Ba4NiBiO8 (Cmmm)
functional: PBEsol
formation energy per atom: -2.1 eV per atom